Calculated properties

## CsLiHgSe2 (space group I-4m2, No. 119)
r²SCAN results
me*: 0.19 m_e

## Lu4Se3O4 (space group Amm2)
r²SCAN results
me*: 0.13 m_e

## Li4Sr4Bi3Sb (space group I4mm, No. 107)
r²SCAN+rVV10 results
remark: doubtful
me*: 0.53 m_e

## Ag4Si2SeSTe4 (space group Cm)
r²SCAN results
me*: 0.15 m_e

## NaLaSeS (space group C2/m, No. 12)
r²SCAN results
remark: doubtful
me*: 0.63 m_e

## Rb2CaV2O7 (space group P21/c)
r²SCAN results
me*: 23.00 m_e

## Ag3SO4F (space group P-43m, No. 215), (001) biaxial strain, ε = -2.4%
PBEsol results
me*: 0.42 m_e

## InRhF6 (space group C2/m, No. 12)
r²SCAN+rVV10 results
me*: 2.30 m_e

## PrGdCl3 (space group C2/m, No. 12)
r²SCAN+rVV10 results
me*: 3.90 m_e

## Sr2CeThP4 (space group P2/m, No. 10)
r²SCAN+rVV10 results
me*: 18.00 m_e

## Fr2NbBr5Cl (space group I4mm, No. 107)
r²SCAN+rVV10 results
me*: 2.40 m_e

## Mn3(SeO3)4 (space group P-1, No. 2)
r²SCAN+U+rVV10 results
me*: 4.90 m_e

## InGaTe3 (space group Cc, No. 9)
r²SCAN+rVV10 results
me*: 0.34 m_e

## NiGa2O4 (space group R3m, No. 160)
r²SCAN+U results
me*: 0.28 m_e

## MnPaI6 (space group C2/m, No. 12)
r²SCAN+U+rVV10 results
me*: 6.70 m_e

## Y2ScAlO6 (space group P2_1/c, No. 14)
r²SCAN results
me*: 1.50 m_e

## MgHg2Pb2Te5 (space group Imm2)
PBEsol results
remark: doubtful
me*: 1.43 m_e

## CsRbEu2Sb2 (space group P4mm)
r²SCAN+rVV10 results
me*: 0.82 m_e

## Y3Al5S12 (space group Ia-3d, No. 230)
r²SCAN results
me*: 0.68 m_e

## Sr2ZrPtO6 (space group I4/m, No. 87)
r²SCAN results
remark: doubtful
me*: 0.43 m_e

## Sr2FeTaO6 (space group Fm-3m, No. 225)
r²SCAN+U results
me*: 2.60 m_e

## ordered Mg0.2Cd0.4Zn0.4Te (space group Imm2, No. 44)
r²SCAN results
me*: 0.12 m_e

## BaCaPdO3 (space group C2/m, No. 12)
r²SCAN results
me*: 0.51 m_e

## AuAsTe2 (space group P2)
r²SCAN+rVV10 results
me*: 0.33 m_e

## C10H12P2O4 (space group P-1, No. 2)
rVV10 results
me*: 1.64 m_e

## Ra(OH)Br (space group Pnma, No. 62)
r²SCAN results
me*: 0.34 m_e

## Zn2MnSbO6 (space group P2_1/m, No. 11)
r²SCAN+U results
me*: 1.90 m_e

## CdGa2Se2 (space group R-3m, No. 166)
LDA results
me*: 0.12 m_e

## CsKGeTeS2 (space group C2/m)
r²SCAN+rVV10 results
me*: 1.20 m_e

## SiH2Br6 (space group C2/c, No. 15)
r²SCAN+rVV10 results
me*: 0.99 m_e

## Ba3ZrTi2O9 (space group P-3m1, No. 164)
r²SCAN results
me*: 0.78 m_e

## Na3InCl6 (space group R3, No. 146)
HLE17 results
me*: 1.14 m_e